Computed values

[r2SCAN+rVV10] NbNiTe5 (Cmcm): unscreened plasma energy of free electrons = 2.99 eV, least unscreened plasma energy over polarisations = 1.40 eV, lowest plasmon = 18.37 eV, sunlight absorbed by an opaque piece = 50 %, daylight through a 10 nm film = 34 %, width of hyperbolic range = 0.00 eV